First-principles data

Compound & Space group & Functional & Remark & Formation energy [eV/atom] \\
\hline
Ru$_2$Ta & P6$_3$/mmc, #194 & LDA & doubtful: it includes the strain energy of another functional's geometry & -0.1 \\